{"compound": "tetragonal Ba2PbZrO6", "space_group": "P4/nbm, tetragonal", "method": "a learned potential, harmonic, at constant volume, on a structure that the potential relaxed and DFT didn't", "MLIP harmonic CV(298 K) [J/(mol K)]": 210}
{"compound": "monoclinic Tl8Co3Cl14", "space_group": "C2, monoclinic", "method": "a learned potential, harmonic, at constant volume, on a structure that the potential relaxed and DFT didn't", "MLIP harmonic CV(298 K) [J/(mol K)]": 600}